When Zr2PdAl3 [P63/mmc] is calculated with r2SCAN, the formation energy from the elements is -0.8 eV/atom.

We ran LDA on orthorhombic HAlS$_2$ [No. 31] (remark: doubtful: it includes the strain energy of another functional's geometry) and found that its formation energy from the elements is -0.9 eV/atom.

We ran r2SCAN on monoclinic FePdSe$_4$ [No. 14] and found that its formation energy from the elements is -0.2 eV/atom.

We ran r2SCAN+D3(BJ) on monoclinic LiC$_2$S$_2$ [No. 12] and found that its formation energy from the elements is -0.2 eV/atom.

We ran r2SCAN+rVV10 on monoclinic Pd$_3$AgBi [No. 8] and found that its formation energy from the elements is -0.2 eV/atom.

When LiNbS3 [R-3] is calculated with HSE06, the formation energy from the elements is -1.1 eV/atom.

We ran PET-MAD-S 1.6 (machine-learned potential) on Sn2Pt2S6TeSe [Cm] (remark: doubtful: it includes the strain energy of another functional's geometry) and found that its formation energy from the elements is -0.5 eV/atom.

Measurements on UBi (Fm-3m) find a formation enthalpy of -73.6 kJ/mol, or -0.381 eV/atom (298 K). When rhombohedral uranium monobismuthide (UBi) [No. 166] is calculated with r2SCAN+rVV10, the formation energy from the elements is -0.4 eV/atom.

When orthorhombic CsCoNpS$_3$ [No. 63] is calculated with r2SCAN+rVV10, the formation energy from the elements is -1.5 eV/atom.

We ran r2SCAN on monoclinic MgPdTi$_6$S$_{12}$ [No. 12] and found that its formation energy from the elements is -1.5 eV/atom.

We ran r2SCAN on tetragonal MgRh$_2$PtB [No. 123] and found that its formation energy from the elements is -0.5 eV/atom.

When triclinic GaPOS$_3$ [No. 1] is calculated with SevenNet-0 (machine-learned potential), the formation energy from the elements is -0.8 eV/atom.

We ran PBEsol on orthorhombic titanium oxybromide (TiOBr) [No. 59] and found that its formation energy from the elements is -2.2 eV/atom.

We ran r2SCAN on monoclinic FrGaS$_2$ [No. 15] and found that its formation energy from the elements is -1.2 eV/atom.

When rhombohedral Na$_2$LaAtO$_6$ [No. 148] is calculated with r2SCAN, the formation energy from the elements is -1.7 eV/atom.

When monoclinic CuTa$_{23}$N$_{12}$ [No. 6] (no spin) is calculated with r2SCAN, the formation energy from the elements is -1.0 eV/atom.

When tetragonal MgRh$_5$P [No. 123] is calculated with MS-B86bl, the formation energy from the elements is -0.4 eV/atom.

We ran r2SCAN+rVV10 on monoclinic In$_2$Ga$_2$Te$_5$S [No. 8] and found that its formation energy from the elements is -0.4 eV/atom.

When trigonal Ru$_4$Co$_7$Ni [No. 156] is calculated with optB86b-vdW (remark: doubtful: it includes the strain energy of another functional's geometry), the formation energy from the elements is 0.1 eV/atom.

We ran r2SCAN on tetragonal GaAl$_4$As$_4$Sb [No. 119] and found that its formation energy from the elements is -0.5 eV/atom.

We ran r2SCAN on monoclinic PtAsP [No. 14] and found that its formation energy from the elements is -0.6 eV/atom.

When hexagonal TiAgAl$_2$ [No. 187] is calculated with r2SCAN, the formation energy from the elements is -0.2 eV/atom.

We ran LDA on Sr2MnO2Cl2 [I4/mmm] (remark: doubtful: it includes the strain energy of another functional's geometry) and found that its formation energy from the elements is -2.6 eV/atom.

We ran r2SCAN on tetragonal Zr$_4$AgIn$_5$ [No. 123] and found that its formation energy from the elements is -0.3 eV/atom.